Calculated properties

compound; symmetry; case; experiment; method; remark; result
monoclinic CaAl2SiO6; Cc; N_O, at (0.4, 0.09, 0.63), Wyckoff 4a; -; HSE06; further charges may be stable; "(1+/2+) CTL above the VBM 0.88 eV; (1+/2+) CTL below the CBM 5.76 eV; (1-/1+) CTL above the VBM 2.06 eV; (1-/1+) CTL below the CBM 4.58 eV"
TiFe; Pm-3m; -; -; r2SCAN; -; "interband contribution to ε2 at 0.5 eV 16; interband contribution to ε2 at 0.75 eV 18; interband contribution to ε2 at 1 eV 18; interband contribution to ε2 at 1.25 eV 17; interband contribution to ε2 at 1.5 eV 21; interband contribution to ε2 at 2 eV 39"
ruthenium aluminide (110)–1L titanium trisulfide interface; -; -; -; r2SCAN+rVV10; the sheet didn't stay whole; "Wad (unrelaxed) 3.04 J m⁻²; interlayer distance 2.06 Å; contact work function 4.84 eV; ΔE_vac on adding the sheet 0.0505 eV"
orthorhombic Fe-Co-Ni compound FeCo3Ni4; Immm; biaxially strained by +0.8% in the (100) plane; -; r2SCAN; -; "first-shell Co bond distance (max.) 2.536 Å; lattice strain perpendicular to the (100) planes -1.045 %"
YCd3; Fm-3m; -; -; r2SCAN; -; "11 component of the elastic stiffness tensor in Voigt notation 83.5 GPa; 12 component of the elastic stiffness tensor in Voigt notation 56.7 GPa; 44 component of the elastic stiffness tensor in Voigt notation 40.7 GPa"
tetragonal Y-Co-In compound Y2CoIn; P4/mmm; -; -; r2SCAN; -; N(EF) 0.45 per eV per atom
Zr2Pt2AlSb; I-42d; -; -; r2SCAN shifted to the HSE06 gap; -; "computed offset of the absorption onset above the band gap 0.14 eV; direct absorption onset at α = 10 μm⁻¹ 2.10 eV; α_dir(589 nm) 10 per μm; theoretical maximum power conversion efficiency of a 0.5 μm thick solar cell from direct absorption 27.4 %"
La8AuZn2; C2/m; -; -; r2SCAN; -; "mean atoms-in-molecules (AIM) basin volume for La 30.6 Å3; mean atoms-in-molecules (AIM) basin volume for Au 36.7 Å3; mean atoms-in-molecules (AIM) basin volume for Zn 31.3 Å3"
double perovskite Ba2MgTeO6; -; (100)-oriented surface, half a plane of Ba termination above O, from the bulk band edges; -; r2SCAN; -; surface ionisation energy 4.20 eV
tetragonal WSi2; -; absolute temperature 300 K; -; r2SCAN; -; "median mean free path of heat-carrying phonons 68 nm; median vg (heat carriers) 3.6 km s⁻¹; median relaxation time of heat-carrying phonons 18 ps"
tetragonal La-Pt-Au compound La2PtAu; P4/mmm; -; -; PET-OMat-S (machine-learned potential); -; lowest optical phonon frequency at Γ (imaginary shown as negative) 45.96 1/cm
Hf4NbC5; R-3m; (10-110) surface, ending in Hf4NbC5 over Hf4NbC5; -; r2SCAN; -; workfunction 3.81 eV
cubic calcium fluoride (110)/tetragonal manganese(II) fluoride (100) stack, coincidence cell 2; -; -; -; r2SCAN+rVV10 with HSE06 band edges; -; "band offset VBM(CaF2) − VBM(MnF2) -3.29 eV; band offset CBM(CaF2) − CBM(MnF2) 1.38 eV"
orthorhombic La-Co-In compound LaCoIn2; Cmcm; -; -; r2SCAN; -; "CIELAB lightness 77; colour parameter a* -1; CIELAB b* 1; CIELAB chroma 1"
orthorhombic Ga3Al2AsNP3; C222_1; -; -; r2SCAN; -; excess enthalpy over a mechanical mixture of I-4m2 Ga3Al2N2P3 and I-4m2 Ga3Al2As2P3 -21.09 meV per atom
monoclinic Y4SiTeSe2; P2/m; -; -; r2SCAN+rVV10; -; volume 25.5 Å³/atom
monoclinic zirconium telluride (ZrTe3); P2_1/m; -; -; HSE06 with spin–orbit coupling; -; "intrinsic conductivity per unit relaxation time (σ/τ) along the best-conducting principal axis at T = 300 K 580 ×10¹⁸ per Ω m s; intrinsic conductivity per unit relaxation time (σ/τ) along the best-conducting principal axis at T = 600 K 570 ×10¹⁸ per Ω m s; intrinsic conductivity per unit relaxation time (σ/τ) along the best-conducting principal axis at T = 900 K 570 ×10¹⁸ per Ω m s; σ2/τ (undoped, 300 K) 100 ×10¹⁸ per Ω m s; σ2/τ (undoped, 600 K) 100 ×10¹⁸ per Ω m s; σ2/τ (undoped, 900 K) 100 ×10¹⁸ per Ω m s"
cubic ordered Ga0.875Al0.125Sb; F-43m; vanadium dopant on a Ga site, 24g site at (0.0, 0.25, 0.25); -; r2SCAN+rVV10 with HSE06 band edges; further charges may be stable; "(1-/0) CTL above the VBM 0.71 eV; (1-/0) CTL below the CBM 0.22 eV"
rhombohedral zirconium niobium selenide (Zr3NbSe8); R-3m; -; -; r2SCAN+DMFT at 600 K with a fixed double counting, paramagnetic; -; "paramagnetic DMFT band gap 0.0 eV; DMFT mass enhancement 1.16; DMFT Sommerfeld coefficient per mole of formula units 15.3 mJ/(mol K²); largest equal-time local moment along one axis in DMFT 1.67 μ_B; largest long-time local moment (z component, paramagnetic DMFT) 0.34 μ_B"
CrB-type NbB; Cmcm; (110)-oriented surface, Nb termination above B; -; r2SCAN; -; out-of-plane displacement of outer niobium atoms (positive away from the slab centre) -0.14 Å
cubic silver(111) grown on rhombohedral indium fluoride (0001); -; -; -; r2SCAN+rVV10; this method failed a lab check: work of separation; interfacial work of separation 0.593 J m⁻²
orthorhombic YRe2SiC; Cmcm; (110)-oriented surface; -; r2SCAN; -; workfunction 3.56 eV
monoclinic lithium barium nickel fluoride (LiBaNiF6); Cc; -; -; r2SCAN+U; -; "hole effective mass along a direction 13° from [10−1] 9.6 m₀; effective hole mass parallel to b 10 m₀; hole effective mass along a direction 29° from [101] 36 m₀"
triclinic sodium lutetium fluoride (Na2LuF6); P1; -; -; r2SCAN shifted to the HSE06 gap; -; "principal refractive index at 589 nm (axis inclined 38° to c) 1.51; principal refractive index at 589 nm (47° from b) 1.54; n (λ = 589 nm, E at 46° to a) 2.76"
brookite TiO2; Pbca; Ti vacancy; -; r2SCAN with HSE06 band edges; -; "(3+/4+) CTL above the VBM 0.75 eV; (3+/4+) CTL below the CBM 3.12 eV; (1-/1+) CTL above the VBM 1.38 eV; (1-/1+) CTL below the CBM 2.49 eV"
cubic yttrium zirconium nitride (YZr3N4); Pm-3m; -; -; r2SCAN; -; E_f -1.91 eV per atom
tetragonal manganese germanide (Mn5Ge3); I4/mcm; -; Mn5Ge3 (D8_8, P63/mcm): saturation moment per atom 1.56 μB (0 K); r2SCAN; -; net magnetization 0.00 Bohr magnetons per atom
tetragonal cobalt titanium nitride (CoTiN); P4/nmm; -; -; r2SCAN; -; volume 10.2 Å³/atom
monoclinic Ga3BN3As; Cm; under 9 GPa; -; r2SCAN; -; volume 11.7 Å³/atom
chalcopyrite AgAlS2; -; -; -; optB88-vdW; -; E_f -0.87 eV per atom
tetragonal MgAl2SiN4; I-42m; -; -; r2SCAN; -; "calculated density 3.22 g/cc; signed distance to the hull of all other phases (positive above) 42 meV per atom; E_coh 5.55 eV per atom"
a-C-H (16 at.% H, balance C, 2.665 g/cc); -; -; -; r2SCAN+rVV10; "a learned potential made the glass; the glass is under strong stress; this method failed its lab check; its conductivities tend to be low"; Allen-Feldman thermal conductivity at 600 K 2.80 W/(m·K)